DFT results

According to HSE06 hybrid DFT, Co3 Si1 (Pm-3m, cubic) (+1.5% biaxial (111) strain at constant perpendicular cell length) has a lowest optical phonon at the zone centre (negative if imaginary) of 173.0 cm⁻¹.
According to BLYP+D3(BJ)-ATM, Be1 Te4 Zn3 (P-43m, cubic) ((001) biaxial strain, ε = +3%) has a lowest optical phonon at the zone centre (negative if imaginary) of 53.19 cm⁻¹, a mean electronic relative permittivity of 8.500 and a long-wavelength refractive index (mean over directions) of 2.915.
At the MACE-MPA-0 (machine-learned potential) level, Ru3 Ti1 (P6_3/mmc, hexagonal) shows a lowest optical phonon at the zone centre (negative if imaginary) of 50.45 cm⁻¹.
According to PET-OMat-S (machine-learned potential), CaCo2O6 (P-31m) (+0.75% uniaxial strain along [11-20]) has a lowest optical phonon at the zone centre (negative if imaginary) of 167.7 cm⁻¹.